orthorhombic La$_{2}$Ru$_{5}$Si$_{4}$ in Fmmm, 99Ru Mössbauer spectrum; DFT-r2SCAN; average isomer shift relative to Ru metal: -0.33 mm/s
Ru3P2 in P-3m1, 99Ru Mössbauer spectrum; DFT-r2SCAN; average isomer shift relative to Ru metal: -0.50 mm/s